At the DFT-r2SCAN level, Hf2CoRh [P4/mmm] shows a d ln μ/d ln V of the magnetic moment μ of 1.12 and a K of 169 GPa.

At the DFT-HSE06 level, interstitial H in Cu6Zn3Sn3Se4S8 [Cm] shows a (0/+) thermodynamic transition level above the valence band edge of 0.92 eV and a (0/+) thermodynamic transition level below the conduction band edge of 0.01 eV.